Calculated properties

triclinic MgFe3(PO4)3 (P1, #1) was studied in HSE06, where its calculated energy gap equals 1.5 eV.
beta-glycine (C2H5O2N) (P21, #4) was studied in r2SCAN+rVV10, where its electron effective mass m_e* at 3° from the (001) normal equals 2.1 m_e, its b-axis electron effective mass equals 5.2 m_e and its electron effective mass at 3° from the a axis equals 7.7 m_e.
the monoclinic Cu2HgSnSe2S2 (001) surface (C2, #5) (outermost layer a half-occupied layer of Hg, subsurface Se) was studied in r²SCAN, where its γ_avg equals 0.38 J/m2 and its average isotropic surface stress (positive = tensile) equals 0.1 N/m.
Co3O4(110) with a Ba3As2O8(01-12) overlayer was studied in r2SCAN+rVV10, where its ideal work of separation (W_sep) equals 1.28 J/m2, its shortest interatomic distance across the interface equals 1.97 angstrom and its interface dipole equals -1.96 eV.